Computed values

With r2SCAN+rVV10, we obtain for Nb₂TeS₃ in Pm a mean phonon frequency of 218 cm⁻¹, a Debye temperature from the mean phonon frequency of 418 K, a largest phonon band gap of 28 cm⁻¹, a zero-point energy correction of 40.6 meV atom⁻¹ and a specific heat capacity at constant volume c_V (T = 298 K) of 0.329 J/g·K.
With r2SCAN+U, we obtain for Tl3Zn2NiF9 in P-3m1 an electric field gradient V_zz at Zn of -0.02 ×10²¹ V/m², a η_Q(Zn) of 0.38, a magnitude of e²qQ/h at the Zn site of 0.060 MHz, a highest Zn NQR frequency of 0.018 MHz, an electric field gradient V_zz at Ni of 0.01 ×10²¹ V/m² and a η_Q(Ni) of 0.24.
Calculations on ScTi₉N₉ in P1̄ with DFT-r2SCAN yield a bulk modulus B of 259 GPa.
With DFT-HSE06, we obtain for an interstitial hydrogen atom in AgCuCdGeSe₄ in I4̄ a (+/0) level relative to the valence band maximum of 0.81 eV and a (+/0) level's depth below the conduction band minimum of 0.00 eV.
With DFT-HSE06, we obtain for the (112̄0) face of RuRhCoAl₃ in P3m1 (t_film = 8.3 Å) a work function Φ of 4.72 eV.
Calculations on Pd₂Bi in Cmc2₁ with DFT-r2SCAN yield an imaginary part of the interband dielectric function at 3 eV of 10 and an imaginary part of the interband dielectric function at 5 eV of 7.6.
Calculations on a bismuth-on-iridium antisite defect in BiGaIr₂S₆ in P2₁/m (Wyckoff 2e, x = 0.46, y = 0.25, z = 0.35) with r2SCAN with HSE06 band edges (remark: further charges may be stable) yield an E_ZPL (electron capture, initial charge +1) of 1.01 eV, an E_rel (e⁻ capture at q = +1) of 0.15 eV, an average phonon energy ⟨ħω⟩ for electron trapping at a defect of charge +1 of 32 meV, a S (Huang–Rhys, lower bound) for e⁻ capture at q = +1 of 4.6, a classical ΔE_b for nonradiative electron capture at charge +1 of 1.26 eV and a PL band maximum ħω_max for radiative capture of a CBM electron in charge state +1 of 0.86 eV.
With DFT-r2SCAN, we obtain for TaCo₃Ga₂ in P3̄m1 a mean ε2 over 800–2500 nm (interband only, no Drude term) of 22.
Calculations on Pb₂MgSSe₂ in Imm2 (uniaxially strained by +0.75% along [100]) with PET-OMat-S (machine-learned potential) yield a strain energy of 0.285 meV atom⁻¹ and an axial stress under uniaxial loading (tensile positive) of 0.469 GPa.
With DFT-PBEsol, we obtain for Ba₂Cu₃Ag in Cm a cell volume per atom of 24.8 Å³ per atom.
Calculations on Rb₂Na₂CeSe₄ in C2/m with r2SCAN+rVV10 yield a computed bandgap of 1.03 eV.
Calculations on fcc Co(110) deposited on RuO₂(100) with r2SCAN+rVV10 yield a work of interfacial separation of 2.95 J/m^2 and a minimum distance across the interface d_min of 1.89 Å.
With r2SCAN+U, we obtain for MgCr3(SO4)3(SeO4)3 in P1 a ratio of bulk to shear moduli (K/G) of 1.55, a longitudinal sound velocity v_L of 5.56 km/s, a transverse acoustic velocity of 3.27 km/s, an average acoustic velocity of 3.63 km/s, a T_D of 457 K and a minimum lattice thermal conductivity κ_min of 1.2 W/mK.
Calculations on Na₂HgSe₂ in I4/mmm (under biaxial strain of +0.8% in the (001) plane) with DFT-PBEsol (remark: without LO-TO splitting) yield a maximum zone-center phonon frequency (no LO-TO splitting) of 257 cm⁻¹.
Calculations on a neutral silicon vacancy (5-fold site) in GdAu₂Si₂ in P4/nmm (30-atom simulation cell) with DFT-PBEsol (remark: doubtful: a reported test of magnetic order or of stability may not show what is said of it) yield an avg. 1NN radial relaxation around the defect (+ outward, − inward) of -0.395 Å and a largest displacement of a host atom of 1.594 Å.
With r2SCAN+rVV10, we obtain for P4bm Ba2TiSi2O8(110) on I-42d AgAlS2(110) a work of interfacial separation of 0.949 J/m^2, a minimum distance across the interface d_min of 1.73 Å and an interfacial dipole shift of -1.50 eV.